First-principles data

HSE gives the (Ta_Zr–Y_Zr) defect complex in monoclinic ZrO₂ in No. 14 a binding energy (positive if they attract) (Fermi level at mid-gap) of 0.26 eV, a binding energy (positive if they attract) (Fermi level at the conduction band's bottom) of 0.08 eV and a binding energy (positive if they attract) (between neutral defects) of 4.34 eV.
HSE predicts that the (N_O–Hᵢ) defect complex in corundum (Al₂O₃) (remark: N_O–H_i(+4) may not be converged; the host may rearrange around N_O–H_i(+4); N_O(+4) may not be converged) has a binding energy (positive if they attract) (Fermi level at the valence band's top) of -1.07 eV.
HSE gives the (In_Ga–Mn_Ga) defect complex in hexagonal GaN a binding energy (positive if they attract) (In_Ga(0) + Mn_Ga(+2) → In_Ga–Mn_Ga(+2)) of 0.11 eV, a binding energy (positive if they attract) (In_Ga(0) + Mn_Ga(+1) → In_Ga–Mn_Ga(+1)) of 0.13 eV, a binding energy (positive if they attract) (In_Ga(0) + Mn_Ga(0) → In_Ga–Mn_Ga(0)) of 0.13 eV and a binding energy (positive if they attract) (In_Ga(0) + Mn_Ga(-1) → In_Ga–Mn_Ga(-1)) of -0.02 eV.
r²SCAN predicts that Mg on Hf's site next to interstitial H in HfZrO4 in Pc (an ordered alloy) (remark: the host may rearrange around Mg_Hf–H_i(+1); the host may rearrange around Mg_Hf(0)) has a binding energy (positive if they attract) (Mg_Hf(0) + H_i(+1) → Mg_Hf–H_i(+1)) of 0.81 eV.